hybrid DFT (HSE06) predicts that Fe2Ni2PdPt(101) surface (P4/mmm) (film thickness 7.7 Å) has a total magnetic moment per atom of 1.5 Bohr magnetons per atom.
r2SCAN + spin-orbit coupling gives As2CdK4 (R-3m) (remark: The undoped crystal's own electrons and holes change the coefficient by 10 μV/K or more up to 10¹⁹ per cm³ at 900 K, and the second set's often at heavier doping and lower temperature too. Those values, of which some even have their sign reversed, hang on the gap, and on giving electrons and holes the same relaxation time. r2SCAN usually makes a gap too narrow. HSE06 gives these bands a gap of 1.28 eV) a relaxation-time-normalized electrical conductivity of the undoped crystal parallel to the a axis at 600 K of 0.00067 ×10¹⁸ per Ω m s, a relaxation-time-normalized electrical conductivity of the undoped crystal parallel to the a axis at 900 K of 0.029 ×10¹⁸ per Ω m s, an undoped electrical conductivity over relaxation time along the c axis at 600 K of 0.00086 ×10¹⁸ per Ω m s and an undoped electrical conductivity over relaxation time along the c axis at 900 K of 0.038 ×10¹⁸ per Ω m s.
r2SCAN+rVV10 shifted to the HSE06 gap gives HfS6Ti2 (P-31m) a refractive index in the long-wavelength limit of 3.33, an ion-clamped dielectric constant of 11.1, a n at 589 nm of 3.97, an optical anisotropy Δn in the long-wavelength limit of 0.618, a double refraction for 589 nm light of 0.635 and a direct-transition absorption onset at α = 1 × 10⁴ cm⁻¹ of 1.60 eV.
r2SCAN+rVV10 gives LiF(100) with a δ-NbN(100) overlayer a minimum distance across the interface d_min of 2.29 angstrom and a dipole potential step across the interface of 0.666 eV.